Calculated properties

Crystal; Space group; System; Method; Remark; Result
monoclinic Zn3Te2Se; Cc, no. 9; Se-on-Zn antisite defect (Se_Zn), site 4a at 0.03 0.42 0.02; r²SCAN+rVV10 with HSE06 band edges; further charges may be stable; "zero-phonon line for hole capture in charge state -2 1.31 eV; lattice reorganization energy λ (h⁺ capture, initial q = -2) 0.53 eV; average phonon energy for hole capture in charge state -2 8 meV; lower-bound Huang-Rhys factor for capture of a hole by the defect with charge -2 69.4; classical barrier for nonradiative hole capture in charge state -2 0.29 eV; emission peak energy for radiative hole capture in charge state -2 0.78 eV"
triclinic Bi2S6O21; P-1, no. 2; N incorporated on the O sublattice (N_O), site 2i at 0.26 0.72 0.44; HSE06; -; "zero-phonon line for electron capture in charge state 0 4.05 eV; E_rel (e⁻ capture at q = 0) 1.67 eV; mean energy of the phonons coupled to electron capture by a center of charge 0 92 meV; classical activation energy for non-radiative electron capture by a centre of charge 0 0.85 eV; luminescence band maximum for radiative capture of an electron by the defect with charge 0 2.38 eV; photoluminescence linewidth at room temperature for recombination of a conduction-band electron with the defect in charge state 0 0.95 eV"
rhombohedral Zn3In2Se6; R3, no. 146; vacancy on the In sublattice (V_In), site 3a at 0 0 0.5; r²SCAN+rVV10 with HSE06 band edges; further charges may be stable; "zero-phonon line for electron capture in charge state 0 1.37 eV; E_rel (e⁻ capture at q = 0) 0.30 eV; mean energy of the phonons coupled to electron capture by a center of charge 0 20 meV; lower bound on the Huang–Rhys factor S for electron capture in charge state 0 15.3; classical activation energy for non-radiative electron capture by a centre of charge 0 0.95 eV; luminescence band maximum for radiative capture of an electron by the defect with charge 0 1.07 eV"
monoclinic LiAuF4; C2/c, no. 15; F interstitial (F_i); r²SCAN with HSE06 band edges; -; "zero-phonon line for hole capture in charge state -1 2.34 eV; lattice reorganization energy λ (h⁺ capture, initial q = -1) 1.03 eV; average phonon energy for hole capture in charge state -1 20 meV; lower-bound Huang-Rhys factor for capture of a hole by the defect with charge -1 52.4; classical barrier for nonradiative hole capture in charge state -1 0.41 eV; emission peak energy for radiative hole capture in charge state -1 1.31 eV"
NaHf2(AsO4)3; R-3c; Mg on Na's site; r²SCAN with HSE06 band edges; -; "zero-phonon line for hole capture in charge state -1 3.81 eV; lattice reorganization energy λ (h⁺ capture, initial q = -1) 1.64 eV; average phonon energy for hole capture in charge state -1 65 meV; lower-bound Huang-Rhys factor for capture of a hole by the defect with charge -1 25.2; classical barrier for nonradiative hole capture in charge state -1 0.72 eV; emission peak energy for radiative hole capture in charge state -1 2.17 eV"
orthorhombic HgCd2Te2Se; Cmc21, no. 36; Cr incorporated on the Cd sublattice (Cr_Cd); r²SCAN+rVV10 with HSE06 band edges; -; "zero-phonon line for electron capture in charge state +1 0.61 eV; E_rel (e⁻ capture at q = +1) 0.18 eV; mean energy of the phonons coupled to electron capture by a center of charge +1 17 meV; lower bound on the Huang–Rhys factor S for electron capture in charge state +1 10.5; classical activation energy for non-radiative electron capture by a centre of charge +1 0.26 eV; luminescence band maximum for radiative capture of an electron by the defect with charge +1 0.43 eV"
hexagonal InAlO3; P63/mmc, no. 194; N incorporated on the O sublattice (N_O), site 4f at 1/3 2/3 0.09; r²SCAN with HSE06 band edges; -; "zero-phonon line for electron capture in charge state 0 2.13 eV; E_rel (e⁻ capture at q = 0) 0.97 eV; mean energy of the phonons coupled to electron capture by a center of charge 0 65 meV; lower bound on the Huang–Rhys factor S for electron capture in charge state 0 14.9; classical activation energy for non-radiative electron capture by a centre of charge 0 0.35 eV; luminescence band maximum for radiative capture of an electron by the defect with charge 0 1.17 eV"
trigonal CsSb(PO4)2; P-3, no. 147; Si incorporated on the Sb sublattice (Si_Sb); r²SCAN with HSE06 band edges; further charges may be stable; "zero-phonon line for electron capture in charge state 0 2.98 eV; E_rel (e⁻ capture at q = 0) 1.29 eV; mean energy of the phonons coupled to electron capture by a center of charge 0 86 meV; classical activation energy for non-radiative electron capture by a centre of charge 0 0.55 eV; luminescence band maximum for radiative capture of an electron by the defect with charge 0 1.69 eV; photoluminescence linewidth at room temperature for recombination of a conduction-band electron with the defect in charge state 0 0.81 eV"